formula & space group & system & theory & remark & result & measured \\
\hline
GaOF & P41212 & at 600 K & r2SCAN & - & lattice thermal conductivity along the a axis within a single 100 nm grain 2.4 W m⁻¹ K⁻¹; intragrain lattice thermal conductivity along b for a grain size of 100 nm 2.4 W m⁻¹ K⁻¹; c-axis lattice thermal conductivity of a single 100 nm grain 6.8 W m⁻¹ K⁻¹ & - \\
O8 Se2 V1 Y1 & #39 & - & r2SCAN & - & m$_{e}$* (DOS) 8.2 m_e; N$_{c}$ at 300 K 5.8e+20 per cm³; spacing of the two lowest CBs 0.91 eV; hole effective mass 2.0 m_e; DOS effective mass m*$_{DOS}$ (holes) 2.8 m_e; effective density of states at the valence band edge at 300 K 1.2e+20 per cm³ & - \\
BaAgSi (barium silver silicide) & #198 & - & r2SCAN & - & Ag–Si nearest-neighbor distance 2.50 Å; Ba–Si nearest-neighbor distance 3.37 Å & - \\
CaZrB$_{4}$ (calcium zirconium boride) & #191 & - & r2SCAN & - & interband contribution to ε$_{2}$ at 0.5 eV 2.8; interband contribution to ε$_{2}$ at 0.75 eV 6.1; interband contribution to ε$_{2}$ at 1 eV 8.5; interband contribution to ε$_{2}$ at 1.25 eV 14; interband contribution to ε$_{2}$ at 1.5 eV 13; interband contribution to ε$_{2}$ at 2 eV 9.0 & - \\
WAlO4 & P21/c & (010) surface, 4.5 Å film & TM & - & N(E) within ~0.2 eV of E$_{F}$ 0.184 states/eV per atom & - \\
Nb-Rh-Al compound NbRh$_{2}$Al$_{3}$ & #123 & - & PBEsol+DMFT & - & largest persistent d-electron local moment in the paramagnet 0.030 μB; max. d-shell μ$_{inst}$ 1.712 μB; m*/m$_{band}$ 1.093 & - \\
KLuFeO$_{3}$ (potassium lutetium iron oxide) & #63 & - & r2SCAN+U & - & maximum integrated spin magnetization within an atomic sphere 3.11 μB & - \\
Ba-Pt-In compound Ba$_{2}$Pt$_{2}$In & #15 & - & r2SCAN & - & interband contribution to ε$_{2}$ at 0.5 eV 58; interband contribution to ε$_{2}$ at 0.75 eV 42; interband contribution to ε$_{2}$ at 1 eV 30; interband contribution to ε$_{2}$ at 1.25 eV 24; interband contribution to ε$_{2}$ at 1.5 eV 22; interband contribution to ε$_{2}$ at 2 eV 17 & - \\
Mn2IrBr8 & C2/m & - & r2SCAN+U+rVV10 & - & Ir–Br nearest-neighbor distance 2.47 Å; Mn–Br nearest-neighbor distance 2.58 Å & - \\
ZnAlNO & Pmc21 & - & PBEsol & without LO-TO splitting & top zone-centre optical mode 765 cm^-1 & - \\
BaYSb (barium yttrium antimonide) & #129 & - & r2SCAN & - & stiffness matrix element C33 32.27 GPa; stiffness matrix element C44 11.93 GPa; Poisson's ratio (Voigt–Reuss–Hill average) 0.233; polycrystalline longitudinal sound velocity 3.153 km s⁻¹; S-wave velocity of the polycrystalline material 1.861 km s⁻¹; Debye temperature from elastic constants 184.9 K & - \\
MnB$_{4}$ (manganese boride) & #71 & - & r2SCAN & - & R(450 nm) 44 %; R(550 nm) 41 %; R(633 nm) 39 %; R(650 nm) 38 % & - \\
Ni-Ir-Sn compound NiIr$_{2}$Sn$_{3}$ & #65 & - & r2SCAN & - & magnetization M 0.00 Bohr magnetons per atom & - \\
Ca2Rh3 & Immm & - & r2SCAN & - & maximum integrated spin magnetization within an atomic sphere 0.55 μB & - \\
V-Ni-Pd compound V$_{2}$Ni$_{9}$Pd & #123 & - & r2SCAN & metallic, and in good metals electrons carry most of the heat & Pugh ratio (K/G) 2.22; longitudinal sound velocity 6.25 km s⁻¹; transverse speed of sound 3.32 km s⁻¹; Debye-averaged speed of sound 3.71 km s⁻¹; Debye temperature (Θ$_{D}$) 495 K; amorphous limit of the lattice thermal conductivity 1.4 W m⁻¹ K⁻¹ & - \\
defect chalcopyrite CdGa2Te4 & I-4 & - & HSE06 + SOC & - & undoped Seebeck coefficient α at 900 K (scattering rate ∝ DOS) -113 uV/K & - \\
ordered Ta$_{0.75}$Nb$_{0.25}$S$_{2}$ & #166 & - & r2SCAN+rVV10 & - & bandgap calculated with spin–orbit coupling (SOC) 0.00 eV & - \\
Hf-Co-Au compound Hf$_{3}$Co$_{8}$Au & #156 & - & r2SCAN & - & number of 5d electrons per hafnium atom in filled states 3.2; mean energy of the filled hafnium 5d states measured from the Fermi level -2.83 eV; number of 3d electrons per cobalt atom in filled states 7.8; mean energy of the filled cobalt 3d states measured from the Fermi level -2.64 eV; number of 5d electrons per gold atom in filled states 9.5; mean energy of the filled gold 5d states measured from the Fermi level -5.45 eV & - \\
K3Y3HfSe8 & R-3m & - & HSE06 & - & calculated direct band gap 2.35 eV; bandgap calculated with spin–orbit coupling (SOC) 2.18 eV; calculated minimum direct band gap with spin-orbit coupling 2.18 eV & - \\
zinc-blende BeS & F-43m & - & HSE06 & - & calculated direct band gap 6.81 eV; volumetric mass density 2.38 g/cc; decomposition energy (negative if stable) -1197 meV atom⁻¹ & density 2.36 g/cm³ (ZnS type) \\
Rb$_{2}$Li$_{2}$SnO$_{4}$ (rubidium lithium tin oxide) & #12 & - & TM & - & heat of formation -1.80 eV atom⁻¹ & - \\
As1 Ca1 Mg2 Sb1 & #156 & CB electrons & HSE06 + SOC & - & thermopower at 900 K for a doping level of 1e+18 cm⁻³ -674 uV/K; thermopower at 900 K for a doping level of 1e+19 cm⁻³ -476 uV/K; thermopower at 900 K for a doping level of 1e+20 cm⁻³ -280 uV/K; thermopower at 900 K for a doping level of 1e+21 cm⁻³ -104 uV/K & - \\
Ba2CoO4 & P21/c & - & r2SCAN+U & - & K$_{0}$ 65 GPa & - \\
Sr-Zn-Ga compound Sr$_{2}$Zn$_{5}$Ga$_{3}$ & #115 & - & r2SCAN & - & orbital-resolved DOS at E$_{F}$ for Sr 4d (eV⁻¹ per Sr atom) 0.68; orbital-resolved DOS at E$_{F}$ for Zn 3d (eV⁻¹ per Zn atom) 0.010; orbital-resolved DOS at E$_{F}$ for Ga 4s (eV⁻¹ per Ga atom) 0.048; orbital-resolved DOS at E$_{F}$ for Ga 4p (eV⁻¹ per Ga atom) 0.40 & - \\